Computed values

| Compound | Symmetry | Case | Method | Workfunction [eV] |
|---|---|---|---|---|
| Y₆C₂PSe₃ (201̄) surface | C2/m | top layer half a layer of Se, then 2 Y | DFT-r2SCAN | 4.81 |
| MnCu₄Sn (100) surface | F4̄3m | top layer Mn, then 2 Cu | DFT-r2SCAN | 3.87 |
| Zr₆MnTe₂ (112̄0) surface | P6̄2m | top layer Zr, then 2 Zr | DFT-r2SCAN | 3.36 |
| ZrRuIrGa | F-43m | (110) surface, ending in ZrRuIrGa over ZrRuIrGa | DFT-r2SCAN | 4.28 |
| Hf₄MoPd (110) surface | P4/mmm | film 9.4 angstroms in thickness | rMS-RPBEl | 4.09 |
| epsilon-Fe₂N (112̄1) surface | P3̄1m | top layer 3 Fe, then 2 N | DFT-r2SCAN | 4.44 |
| Ti₅PdSb₂ (100) surface | I4/mcm | film 10.4 angstroms in thickness | DFT-PBEsol | 4.24 |
| TiNi2Sn | Fm-3m | (110) surface, 6.4 Å film | HSE12s+SOC | 4.34 |